Calculated properties

HSE06 hybrid DFT predicts that Ba2CeBr8 [C2/m, no. 12] has a calculated minimum direct band gap of 2.19 eV and a calculated band gap with SOC of 2.00 eV. PBEsol+DMFT gives VCoGe [I4mm, no. 107] a max. long-lived d moment (PM state) of 0.207 Bohr magnetons, a maximum instantaneous local moment of a d shell of 1.884 Bohr magnetons and a ratio of the quasiparticle effective mass to the band mass of 1.435. r2SCAN meta-GGA gives Hf4Rh5Ir [C2/m, no. 12] a N(EF) of 0.36 per eV per atom. r2SCAN meta-GGA gives LaAgAuIn [F-43m, no. 216] a compression modulus of 79 GPa. r2SCAN with HSE06 band edges predicts that a F substitutional on O in hexagonal perovskite BaNiO3 (in the growth that favours it most) (remark: further charges may be stable) has a defect formation energy of the +1 charge state for EF at the valence band edge of -0.86 eV and a defect formation energy of the 0 charge state for EF at the valence band edge of 0.93 eV. r2SCAN+U gives NiReF6 [R-3, no. 148] a formation enthalpy of -2.33 eV/atom. r2SCAN meta-GGA predicts that WRu3(0 1 0) surface [Pmm2, no. 25] (WRu-terminated, with 2 Ru beneath) has a work function of 4.98 eV. r2SCAN+U gives Li2NiSn(PO4)2 [P21/m, no. 11] a Bader partial charge averaged over Li sites of 0.91 e, a Bader partial charge averaged over Ni sites of 1.42 e, a Bader partial charge averaged over Sn sites of 1.53 e, a Bader partial charge averaged over P sites of 3.85 e and a Bader partial charge averaged over O sites of -1.56 e. r2SCAN meta-GGA predicts that V6GaSi [Amm2, no. 38] has a maximum ρλ over the transport axes of 41.2 ×10⁻¹⁶ Ω m². r2SCAN meta-GGA predicts that Y2Ti2O5S2 [I4/mmm, no. 139] has a main component Vzz of the EFG tensor at Y of 2.75 ×10²¹ V/m², an EFG asymmetry parameter η at the Y site of 0.00, a main component Vzz of the EFG tensor at Ti of 2.88 ×10²¹ V/m², an EFG asymmetry parameter η at the Ti site of 0.00, an absolute value of the nuclear quadrupole coupling constant of titanium of 17.2 MHz and a highest ν_NQR(Ti) of 3.69 MHz. r2SCAN+U+rVV10 predicts that CrCl3 [C2/m] has an elastic modulus c11 of 74.9 GPa, an elastic modulus c12 of 20.9 GPa, an elastic modulus c13 of 6.2 GPa, an elastic modulus c22 of 75.7 GPa, an elastic modulus c23 of 6.0 GPa and an elastic modulus c33 of 28.5 GPa. r2SCAN+rVV10 predicts that the Zr(10-10)/LaBO3(101) interface (remark: this method failed a lab check: work of separation) has a separation work of 1.59 J/m^2. r2SCAN meta-GGA predicts that TiAs12O20(3 0 1) surface [I23, no. 197] (remark: perhaps lowered by a distortion) has a specific surface energy of 0.03 J/m^2. r2SCAN+rVV10 predicts that Ba2SrYS4 [P2/m, no. 10] has a minimum yttrium–sulfur bond distance d_min of 2.82 Å, a minimum strontium–sulfur bond distance d_min of 2.96 Å and a minimum barium–sulfur bond distance d_min of 3.10 Å. r2SCAN meta-GGA predicts that Ti6Bi2P [P-62m, no. 189] has a unit-cell parameter a of 7.235 Å, a length of lattice vector c of 3.621 Å, a mass density of 7.448 g/cm^3 and a mean nearest-neighbor separation of 2.602 Å. r2SCAN meta-GGA predicts that Sr3Au8 [Immm, no. 71] has a maximum ρλ over the transport axes of 37.9 ×10⁻¹⁶ Ω m².